DFT results

formula, space group, functional, result
triclinic AgMgBe2AlTe5, P1, r2SCAN+rVV10, computed energy band gap 2.35 eV
Co5RhO8, R-3m, r2SCAN+U, critical temperature for antiferromagnetic order 72 K; magnetic ordering temperature in the mean-field approximation 93 K; paramagnetic Curie–Weiss temperature -52 K; width of the magnon spectrum 23 meV; max. magnon speed 7.0 km/s
orthorhombic CaSnO3 (calcium metastannate), Pnma, BEEF-vdW, heat of formation -2.27 eV atom⁻¹
ZrMnGeC, P-6m2, MS1, net magnetization 0.33 μB per atom